Calculated properties

Sc₄NiAu₂Zn (space group R3̄m); DFT (r2SCAN); σ_abs/V for a small spherical nanoparticle in water at λ = 400–700 nm: 22 μm²/μm³; σ_abs/V for a small spherical nanoparticle in water at λ = 700–1350 nm: 11 μm²/μm³